DFT results

TiPr₂O₅ (space group Pnma, No. 62) by r2SCAN (remark: 4f levels left out) => pressure derivative of the band gap 11.4 meV/GPa, theoretical bandgap volume deformation potential αV -1.51 eV, theoretical derivative of the smallest direct gap with respect to ln V -1.59 eV, K 133 GPa
Mg₃Si₉B₃₆C (space group R3m, No. 160) by r2SCAN => pressure derivative of the band gap 2.9 meV/GPa, theoretical bandgap volume deformation potential αV -0.50 eV, theoretical derivative of the smallest direct gap with respect to ln V -0.50 eV, K 168 GPa
(NH4)3(HSO4)(SO4) (space group C2) by r2SCAN+rVV10 => pressure derivative of the band gap 194 meV/GPa, theoretical bandgap volume deformation potential αV -4.32 eV, theoretical derivative of the smallest direct gap with respect to ln V -4.51 eV, K 22.3 GPa
Co₅NiMgO₁₂ (space group P1, No. 1) by r2SCAN+U+rVV10 => pressure derivative of the band gap -24.7 meV/GPa, theoretical bandgap volume deformation potential αV 1.81 eV, volume dependence of the magnetic moment, ∂ln m/∂ln V 0.79, K 73.2 GPa
α-BiAsO₄ by r2SCAN => pressure derivative of the band gap 35.5 meV/GPa, theoretical bandgap volume deformation potential αV -2.94 eV, theoretical derivative of the smallest direct gap with respect to ln V -2.09 eV, K 83.0 GPa
Mg₉Si₅ (space group R-3c, No. 167) by r2SCAN => pressure derivative of the band gap -9.9 meV/GPa, theoretical bandgap volume deformation potential αV 0.62 eV, theoretical derivative of the smallest direct gap with respect to ln V 0.58 eV, K 62.2 GPa
CuRhF5 (space group C2/c) by r2SCAN+rVV10 => pressure derivative of the band gap -51.6 meV/GPa, theoretical bandgap volume deformation potential αV 1.22 eV, theoretical derivative of the smallest direct gap with respect to ln V 1.20 eV, volume dependence of the magnetic moment, ∂ln m/∂ln V 0.08, K 23.7 GPa
ScGeTaO₆ (space group P4₂nm, No. 102) by r2SCAN => pressure derivative of the band gap 5.3 meV/GPa, theoretical bandgap volume deformation potential αV -1.18 eV, theoretical derivative of the smallest direct gap with respect to ln V -1.18 eV, K 222 GPa